{"compound": "alpha-WB", "space_group": "I41/amd", "method": "r2SCAN", "vibrational contribution to the free energy at 50 K [meV per atom]": 68, "vibrational contribution to the free energy at 100 K [meV per atom]": 67, "vibrational contribution to the free energy at 200 K [meV per atom]": 57, "vibrational contribution to the free energy at 298 K [meV per atom]": 41, "vibrational contribution to the free energy at 600 K [meV per atom]": -46, "vibrational contribution to the free energy at 1000 K [meV per atom]": -216}
{"compound": "Pd4Cu5Al", "space_group": "P-1", "method": "r2SCAN", "ε2 at 3 eV excluding the intraband (Drude) term": 9.4, "ε2 at 5 eV excluding the intraband (Drude) term": 5.1}
{"compound": "Sc3Zr3FeTe2", "space_group": "P-62m", "method": "r2SCAN", "heat of formation [eV per atom]": -0.61}
{"compound": "InSb2Se", "space_group": "C2/m", "method": "r2SCAN+SOC", "remark": "The undoped crystal's own electrons and holes change the coefficient by 10 μV/K or more up to 10¹⁹ per cm³ at 300 K, up to 10²⁰ at 600 K and up to 10²⁰ at 900 K, and the second set's often at heavier doping and lower temperature too. Those values hang on the overlap, and on giving electrons and holes the same relaxation time. r2SCAN can close a real gap. HSE06 gives these bands a gap of 0.17 eV", "300 K thermoelectric power (TEP) without doping [μV/K]": 25, "600 K thermoelectric power (TEP) without doping [μV/K]": 17}